LiCa2AgBr6 (R3) | PET-MAD-S 1.6 (machine-learned potential) | cell volume V (hexagonal axes): 865.0 Å³ | number of formula units Z: 3
B6P2AsSb3 (P3m1) | PET-OMat-S (machine-learned potential) | unit-cell volume (12 atoms): 185.2 Å³ | volume per atom: 15.43 Å³
AgHg2N (P4/mmm) | SevenNet-0 (machine-learned potential) | volume of the conventional unit cell (Z = 1): 101.2 Å³
ScWSi (Pnma) | r²SCAN | unit cell volume (12 atoms): 202.2 Å³
Si5C3 (P-4m2) | TPSS | volume of the conventional unit cell (Z = 1): 107.2 Å³ | volume per atom: 13.40 Å³
CsRbI8 (Pc) | LDA | unit cell volume: 834.4 Å³ | number of formula units Z: 2
AgMg2 (P63/mmc) | r²SCAN | unit cell volume (12 atoms): 244.1 Å³
BaZnIn (C2/m) | GGA-PBEsol | volume of the conventional unit cell: 332.2 Å³ | number of atoms in the cell: 12
RbCu2VS4 (Ama2) | MS2 | conventional cell volume (Z = 4): 731.5 Å³
CrAs2 (P-6m2) | MACE-MPA-0 (machine-learned potential) (remark: doubtful: it relaxed to a cell whose proportions differ from the given one's by over 8%) | volume of the conventional unit cell: 49.49 Å³ | number of formula units Z: 1
strontium zirconate (P6_3/mmc) | r²SCAN | cell volume (Z = 6): 444.5 Å³
ReSTe (F-43m) | PET-OMat-S (machine-learned potential) | cell volume V (Z = 16): 1045 Å³
Y2Ag3Ga (Pmm2) | r²SCAN | cell volume (6 atoms): 129.2 Å³
V5AlC2 (Immm) | r²SCAN | cell volume V (Z = 2): 182.9 Å³
Ca2CdI2Br4 (C2/m) | HSE06+D3(BJ) | cell volume V (Z = 2): 584.2 Å³
NaTaOCl4 (C2) | MACE-MPA-0+D3(BJ) (machine-learned potential) | conventional cell volume: 320.2 Å³ | number of formula units Z: 2